Calculated properties

r2SCAN+rVV10 run on sodium hexahydroxyplatinate (Na2Pt(OH)6) [P-3, No. 147] finished: shear modulus of elasticity = 23.2 GPa, modulus of elasticity = 58.0 GPa, Poisson's ratio ν = 0.25, mass density = 4.37 g/cm3, modulus of hydrostatic compression = 38.5 GPa, universal anisotropic index = 0.16
r2SCAN+rVV10 run on C18H26CuN4O8S2 [P-1, No. 2] finished: shear modulus of elasticity = 7.9 GPa, modulus of elasticity = 20.9 GPa, Poisson's ratio ν = 0.33, mass density = 1.76 g/cm3, modulus of hydrostatic compression = 18.8 GPa, universal anisotropic index = 2.5
r2SCAN run on MoAlSi [P3_212, No. 153] finished: shear modulus of elasticity = 132 GPa, modulus of elasticity = 321 GPa
r2SCAN run on WAlSi [P3_212, No. 153] finished: shear modulus of elasticity = 139 GPa, modulus of elasticity = 341 GPa
r2SCAN+rVV10 run on PbS3 [P21/m] finished: shear modulus of elasticity = 12 GPa, modulus of elasticity = 29 GPa
r2SCAN run on LaPd8P2 [C2/m, No. 12] finished: shear modulus of elasticity = 48.5 GPa, modulus of elasticity = 131 GPa, Poisson's ratio ν = 0.35, mass density = 9.77 g/cm3, modulus of hydrostatic compression = 150 GPa, universal anisotropic index = 0.51
r2SCAN run on CrFe4 [Fmmm, No. 69] finished: shear modulus of elasticity = 87 GPa
r2SCAN+rVV10 run on Tm5S7 [C2/m, No. 12] finished: shear modulus of elasticity = 47 GPa, modulus of elasticity = 120 GPa